Calculated properties

Q: What does PBE0 give for a defect pair of a Hf monovacancy and an interstitial H atom in HfO2 in Pca2_1, no. 29 (remark: the host may rearrange around v_Hf–H_i(0))?
A: The (0/-) charge transition level above the VBM is 2.00 eV.

Task: estimate the DFT-r2SCAN result for CuFeSb2 in P-3m1, no. 164.
Answer: Fe 3d orbital occupancy per atom 6.8, occupied Fe 3d band center relative to the Fermi level -2.89 eV, Cu 3d orbital occupancy per atom 9.7, occupied Cu 3d band center relative to the Fermi level -3.37 eV, Sb 5s orbital occupancy per atom 1.8 and occupied Sb 5s band center relative to the Fermi level -9.62 eV

Task: estimate the r2SCAN with HSE06 band edges result for Zr replacing Pr in PrLiO2 in P2_1/c, no. 14 (in the growth that favours it most) (remark: further charges may be stable).
Answer: formation energy with the Fermi level at midgap -0.40 eV

Q: What does r2SCAN shifted to the HSE06 gap give for UTlRbO4 in I4mm, no. 107?
A: The no(589 nm) is 2.04 and the real part of the refractive index for E ∥ c at 589 nm is 2.06.

Q: What does DFT-r2SCAN give for ScCoPtAl in F-43m?
A: The elastic shear modulus is 75.4 GPa, the elastic modulus (E) is 194 GPa, the ν is 0.29, the ρ is 9.09 g cm⁻³, the bulk modulus is 151 GPa and the elastic anisotropy (universal index) is 0.25.

Q: What does vdW-DF3-opt2 give for Zn2Ca in Imma, no. 74?
A: The average volume per atom is 20.5 Å^3/atom.

Task: estimate the r2SCAN shifted to the HSE06 gap + SOC result for BiMgBaH in P3m1, no. 156.
Answer: calculated absorption threshold measured from the band-gap energy 0.26 eV, photon energy at which the direct absorption coefficient reaches 10 μm⁻¹ 2.20 eV, 589 nm absorption coefficient due to k-conserving transitions 8.8 per μm and ideal solar conversion efficiency of a 0.5 micron thick PV cell without phonon-assisted absorption 21.2 %

Q: What does OFR2 give for Ca substituting for Nb in NbRu2Al in Fm-3m (1 in 8)?
A: The density of states N(E) averaged over approximately EF ± 0.4 eV is 0.495 states/eV per atom.